Simulation summary

[PBEsol] Ru3Si (ruthenium silicide) [Fm-3m]: volume of the conventional unit cell (16 atoms) = 211.8 Å³
[PBE] NaLaHgI6 (sodium lanthanum mercury iodide) [P3]: volume of the conventional unit cell (9 atoms) = 428.0 Å³
[rev-vdW-DF2] Al4N2PSb [Cm]: volume of the conventional unit cell = 264.2 Å³, number of atoms in the cell = 16
[r²SCAN] KCu7S4 [P1]: volume of the conventional unit cell (Z = 1) = 195.1 Å³
[PET-MAD-S 1.6 (machine-learned potential)] CuS (copper(II) sulphide) [C2/m]: volume of the conventional unit cell = 124.1 Å³, number of formula units Z = 4, volume per atom = 15.52 Å³
[r²SCAN] Na2ThAs2 (sodium thorium arsenide) [P-3m1]: volume of the conventional unit cell = 131.9 Å³, number of atoms in the cell = 5
[r2SCAN+U] AlTiO3 (aluminum titanium oxide) [C2]: volume of the conventional unit cell (20 atoms) = 215.0 Å³
[PBEsol] AlVS4 (aluminum vanadium sulfide) [Cmmm]: volume of the conventional unit cell = 213.9 Å³, number of atoms in the cell = 12, volume per atom = 17.82 Å³
[r²SCAN] Cs3CaF7 (cesium calcium fluoride) [Cm]: volume of the conventional unit cell = 525.4 Å³, number of formula units Z = 2
[r2SCAN+rVV10] RbKI3 (rubidium potassium iodide) [Cm]: volume of the conventional unit cell (10 atoms) = 466.9 Å³, volume per atom = 46.69 Å³
[PBEsol] intermetallic Li2AgBi [F-43m]: volume of the conventional unit cell = 304.0 Å³, number of atoms in the cell = 16
[PBEsol] intermetallic SrY3Au4Al4 [Pm]: volume of the conventional unit cell (Z = 1) = 251.0 Å³
[r2SCAN+D3(BJ)] AlGa2P2As [P3m1]: volume of the conventional unit cell = 126.3 Å³, number of formula units Z = 1
[r²SCAN] intermetallic WNb [R3]: volume of the conventional unit cell (hexagonal axes, 24 atoms) = 412.9 Å³, volume per atom = 17.21 Å³
[HSE06] SrAg2GeSi [Fmm2]: volume of the conventional unit cell = 420.0 Å³, number of formula units Z = 4
[PBEsol] Li4NaCsAsP [Pmm2]: volume of the conventional unit cell = 180.4 Å³, number of formula units Z = 1, volume per atom = 22.54 Å³